compound & symmetry & case & theory & result \\
\hline
NaBa₂ReO₆ & #225 & hole carriers & r2SCAN + spin-orbit coupling & absolute Seebeck coefficient S(T = 300 K) at doping level N = 1e+18 cm⁻³ 776 μV K⁻¹; absolute Seebeck coefficient S(T = 300 K) at doping level N = 1e+19 cm⁻³ 578 μV K⁻¹; absolute Seebeck coefficient S(T = 300 K) at doping level N = 1e+20 cm⁻³ 381 μV K⁻¹; absolute Seebeck coefficient S(T = 300 K) at doping level N = 1e+21 cm⁻³ 190 μV K⁻¹ \\
Mg₂AuGa₂ & #12 & - & r2SCAN & crystal density 6.73 g cm⁻³ \\
Pd₅Sn & #12 & (100) slab, 8.3 Å film & HSEsol & computed E_gap 0.00 eV \\
Fe3V(PO4)6 & R3 & - & r2SCAN+U & mean Bader charge on iron atoms 2.10 e; mean Bader charge on vanadium atoms 2.51 e; mean Bader charge on phosphorus atoms 3.90 e; mean Bader charge on oxygen atoms -1.34 e \\
β-trisilicon tetranitride & #176 & N interstitial & r2SCAN with HSE06 band edges & zero-phonon line energy E_ZPL for capture of a hole by the defect with charge -3 3.36 eV; emission FWHM at 300 K for hole capture in charge state -3 0.69 eV \\
MnAuO₃ & #11 & - & r2SCAN+U & rms displacement of O along the a axis at 298 K 0.097 Å; square root of the b-axis mean-square displacement of O at 298 K 0.073 Å; √⟨u_c²⟩ of O at 298 K 0.094 Å \\
La₃Pt₄Sn₄ & #71 & - & r2SCAN & average interband contribution to Im(ε) in the 800–2500 nm range 30 \\
HfNbCS & P-6m2 & (11-20) surface, 5.0 Å film & HISS & electronic density of states near the Fermi level (within about 0.2 eV) 0.320 states/eV per atom \\